Computed values

- CoMn3(PO4)4 (Pm): hybrid DFT (HSE06) max. abs. magnetic moment per Mn atom (within atomic spheres) 3.29 Bohr magnetons, max. abs. magnetic moment per Co atom (within atomic spheres) 3.07 Bohr magnetons, max. abs. magnetic moment per O atom (within atomic spheres) 0.14 Bohr magnetons
- Rb2CuAuF6 (#139): hybrid DFT (HSE06) max. abs. magnetic moment per Cu atom (within atomic spheres) 0.79 Bohr magnetons, max. abs. magnetic moment per Au atom (within atomic spheres) 0.56 Bohr magnetons
- Cs2YbCuCl6 (#225): hybrid DFT (HSE06) max. abs. magnetic moment per Yb atom (within atomic spheres) 0.97 Bohr magnetons
- GaV2O6 (P42nm): hybrid DFT (HSE06) max. abs. magnetic moment per V atom (within atomic spheres) 0.79 Bohr magnetons
- Rb2KWCl8 (P-1): hybrid DFT (HSE06) max. abs. magnetic moment per W atom (within atomic spheres) 0.60 Bohr magnetons
- TiVI6 (#162): hybrid DFT (HSE06) max. abs. magnetic moment per V atom (within atomic spheres) 2.51 Bohr magnetons
- BaBe2VF8 (#148): hybrid DFT (HSE06) max. abs. magnetic moment per V atom (within atomic spheres) 2.31 Bohr magnetons
- Mg2WMoO6 (#1): hybrid DFT (HSE06) max. abs. magnetic moment per Mo atom (within atomic spheres) 1.68 Bohr magnetons, max. abs. magnetic moment per W atom (within atomic spheres) 0.41 Bohr magnetons
- Nb3W(PO4)6 (#146): hybrid DFT (HSE06) max. abs. magnetic moment per W atom (within atomic spheres) 1.43 Bohr magnetons
- Ba2Cu3O2Se2 (I4/mmm): hybrid DFT (HSE06) max. abs. magnetic moment per Cu atom (within atomic spheres) 0.66 Bohr magnetons
- K6Fe3Br14 (P1): hybrid DFT (HSE06) max. abs. magnetic moment per Fe atom (within atomic spheres) 4.09 Bohr magnetons, max. abs. magnetic moment per Br atom (within atomic spheres) 0.14 Bohr magnetons
- weberite-type Na2NiAlF7: hybrid DFT (HSE06) max. abs. magnetic moment per Ni atom (within atomic spheres) 1.76 Bohr magnetons; vs experiment: Na2NiAlF7 (phase not stated): ordered moment 1.1 μB (for Ni, 4.2 K, neutron diffraction)
- SrCo2F6 (#162): hybrid DFT (HSE06) max. abs. magnetic moment per Co atom (within atomic spheres) 2.66 Bohr magnetons
- Ti2Si2O7 (#12): hybrid DFT (HSE06) max. abs. magnetic moment per Ti atom (within atomic spheres) 0.73 Bohr magnetons
- Fr2CuBrCl3 (#107): hybrid DFT (HSE06) max. abs. magnetic moment per Cu atom (within atomic spheres) 0.69 Bohr magnetons
- SrLaNiO4 (Cmcm): hybrid DFT (HSE06) max. abs. magnetic moment per Ni atom (within atomic spheres) 1.18 Bohr magnetons
- TlIn2TiBr6 (P-1): hybrid DFT (HSE06) max. abs. magnetic moment per Ti atom (within atomic spheres) 0.86 Bohr magnetons
- K2MgZn3F12 (#166): hybrid DFT (HSE06) max. abs. magnetic moment per Zn atom (within atomic spheres) 0.20 Bohr magnetons, max. abs. magnetic moment per F atom (within atomic spheres) 0.15 Bohr magnetons
- K2UW3O12 (#166): hybrid DFT (HSE06) max. abs. magnetic moment per U atom (within atomic spheres) 1.10 Bohr magnetons, max. abs. magnetic moment per W atom (within atomic spheres) 0.13 Bohr magnetons
- Sr2CrO4 (P21/c): hybrid DFT (HSE06) max. abs. magnetic moment per Cr atom (within atomic spheres) 1.49 Bohr magnetons
- Fr2Rb3F6 (#12): hybrid DFT (HSE06) max. abs. magnetic moment per F atom (within atomic spheres) 0.16 Bohr magnetons
- BaMnO4 (#19): hybrid DFT (HSE06) max. abs. magnetic moment per Mn atom (within atomic spheres) 0.81 Bohr magnetons
- KCr2Cl6 (P-31m): hybrid DFT (HSE06) max. abs. magnetic moment per Cr atom (within atomic spheres) 3.16 Bohr magnetons
- Y6AtO12 (#148): hybrid DFT (HSE06) max. abs. magnetic moment per O atom (within atomic spheres) 0.14 Bohr magnetons
- Cs3Nb2Br9 (#194): hybrid DFT (HSE06) max. abs. magnetic moment per Nb atom (within atomic spheres) 0.60 Bohr magnetons
- RbAs2Cl8 (#12): hybrid DFT (HSE06) max. abs. magnetic moment per Cl atom (within atomic spheres) 0.25 Bohr magnetons
- CsCr(SO4)2 (#147): hybrid DFT (HSE06) max. abs. magnetic moment per Cr atom (within atomic spheres) 2.47 Bohr magnetons
- VSi2O6 (#61): hybrid DFT (HSE06) max. abs. magnetic moment per V atom (within atomic spheres) 0.77 Bohr magnetons
- C7H11ClCuN2O (#2): hybrid DFT (HSE06) max. abs. magnetic moment per Cu atom (within atomic spheres) 0.69 Bohr magnetons
- CuTi2O5 (C2/c): hybrid DFT (HSE06) max. abs. magnetic moment per Cu atom (within atomic spheres) 0.76 Bohr magnetons
- Ba2InF8 (#2): hybrid DFT (HSE06) max. abs. magnetic moment per F atom (within atomic spheres) 0.48 Bohr magnetons
- Chinese blue (BaCuSi4O10): hybrid DFT (HSE06) max. abs. magnetic moment per Cu atom (within atomic spheres) 0.77 Bohr magnetons